Calculated properties

According to r2SCAN, ScNiPtGa (P-3m1) has an energy above the convex hull of 47 meV atom⁻¹, an atomization energy per atom of 5.14 eV atom⁻¹, a N(EF) of 0.58 per eV per atom, a band value of the electronic specific heat coefficient of 5.44 mJ/(mol K²), a crystallographic density Dx of 9.73 g/cc and a spin-orbit-corrected formation energy per atom of -0.830 eV atom⁻¹.
At the r2SCAN level, ZnInGaS4 (I-4) shows a CV,m at 50 K of 44.1 J/(mol K), a CV,m at 100 K of 90.3 J/(mol K), a CV,m at 200 K of 140.0 J/(mol K), a CV,m at 298 K of 156.8 J/(mol K), a CV,m at 600 K of 170.1 J/(mol K) and a CV,m at 1000 K of 172.9 J/(mol K).
According to r2SCAN, monoclinic KLiMnN2 (C2/m, no. 12) has an energy above the convex hull of 34 meV atom⁻¹, an atomization energy per atom of 3.50 eV atom⁻¹, a N(EF) of 0.26 per eV per atom, a band value of the electronic specific heat coefficient of 3.05 mJ/(mol K²) and a crystallographic density Dx of 3.22 g/cc.
According to r2SCAN, Pt3In2 with Au on 1 of 12 Pt sites and Zn on 2 of 8 In sites has a reaction volume change ΔV/V0 (elements → compound) of -1.42 %, a formation energy (E_form) of -0.517 eV/atom and a ΔE vs. competing phases of 0.046 eV/atom.
According to r2SCAN, orthorhombic Sc3Ru2Ge3 (Cmcm, no. 63) has an energy above the convex hull of 48 meV atom⁻¹, an atomization energy per atom of 5.35 eV atom⁻¹, a N(EF) of 0.37 per eV per atom, a band value of the electronic specific heat coefficient of 7.04 mJ/(mol K²) and a crystallographic density Dx of 6.52 g/cc.
According to r²SCAN+U, AgCuMnF6 (P42nm) has an energy above the convex hull of 68 meV atom⁻¹, a N(EF) of 0.12 per eV per atom, a band value of the electronic specific heat coefficient of 2.61 mJ/(mol K²) and a crystallographic density Dx of 4.90 g/cc.
At the r2SCAN level, CuTa4Te4Se4 (F-43m) shows an energy above the convex hull of 15 meV atom⁻¹, an atomization energy per atom of 4.85 eV atom⁻¹, a N(EF) of 0.62 per eV per atom, a band value of the electronic specific heat coefficient of 19.0 mJ/(mol K²), a crystallographic density Dx of 8.38 g/cc and a spin-orbit-corrected formation energy per atom of -0.625 eV atom⁻¹.
At the r2SCAN level, Y4As2PSe (P2/m) shows an energy above the convex hull of 10 meV atom⁻¹, an atomization energy per atom of 5.46 eV atom⁻¹, a N(EF) of 0.20 per eV per atom, a band value of the electronic specific heat coefficient of 3.84 mJ/(mol K²) and a crystallographic density Dx of 5.32 g/cc.